Calculated properties

With r²SCAN, we obtain for the H_{i} defect in Ni8GeSi7 (P-1, no. 2) an interstitial hydrogen binding energy of -1.04 eV, a relaxation volume Ω_rel of an interstitial hydrogen atom of 3.2 Å^3 and a change in total cell magnetisation on addition of one hydrogen atom of 0.00 μB.
Calculations on the H_{i} defect in Pd2AuBi (Fm-3m, no. 225) with r²SCAN yield an interstitial hydrogen binding energy of -0.62 eV, a relaxation volume Ω_rel of an interstitial hydrogen atom of 6.2 Å^3 and a change in total cell magnetisation on addition of one hydrogen atom of 0.00 μB.